First-principles data

Compound & Space group & Case & Method & Remark & Result \\
\hline
palladium selenite & P2₁/m, monoclinic & N-for-O substitution (NO), site 2e at 0.29 0.25 0.94 & r²SCAN+rVV10 with HSE06 band edges & - & E_ZPL (hole capture, initial charge -1) 1.46 eV; Franck–Condon relaxation energy on hole trapping by the -1 charge state 0.36 eV; average phonon energy ⟨ħω⟩ for hole trapping at a defect of charge -1 42 meV; HR factor S, lower limit (h⁺ capture, charge state -1) 8.6; classical energy barrier for hole capture by multiphonon emission at charge -1 0.83 eV; emission peak energy for radiative hole capture in charge state -1 1.10 eV \\
glaserite-type K₃HoV₂O₈ & - & - & r²SCAN & 4f levels left out & energy above the hull (EAH) 0.0 meV atom⁻¹; volumetric mass density 3.75 g cm⁻³ \\
hexagonal Hf₅Ge₃(101̄0) grown on cubic IrP₃(110) & - & - & r²SCAN+rVV10 & this method failed a lab check: work of separation & work per unit area to separate the interface into two free surfaces 3.85 J m-2 \\
Zr₃SnP & Cmcm, orthorhombic & - & r²SCAN & - & distance between the nearest zirconium and phosphorus atoms 2.50 angstrom; distance between the nearest zirconium and tin atoms 2.95 angstrom \\
TlInCd₂F₄Cl₂ & I4mm, tetragonal & at 2 GPa & r²SCAN & without LO-TO splitting & highest-frequency Γ mode without LO–TO splitting 436 cm⁻¹ \\
NiPtAl2 & P4/mmm & - & RPA@r²SCAN & - & heat of formation -0.77 eV per atom \\
Pt₂AuIn & Pmmm, orthorhombic & - & r²SCAN & - & imaginary part of the interband dielectric function at 0.5 eV 32; imaginary part of the interband dielectric function at 0.75 eV 33; imaginary part of the interband dielectric function at 1 eV 23; imaginary part of the interband dielectric function at 1.25 eV 22; imaginary part of the interband dielectric function at 1.5 eV 20; imaginary part of the interband dielectric function at 2 eV 15 \\
Ba₂Pt₂Ga₃Sn & Cm, monoclinic & - & r²SCAN & metallic, and in good metals electrons carry most of the heat & K/G 2.54; longitudinal sound velocity v_L 3.33 km/s; v_t 1.69 km/s; average acoustic velocity 1.90 km/s; θ_Debye 194 K; theoretical minimum κ_L 0.44 W/m-K \\